DFT results

Formula	Symmetry	Theory	Unit-cell volume (8 atoms) [Å³]
HoIn2O4Cl	P4/mmm, tetragonal	DFT-HSE06	129.5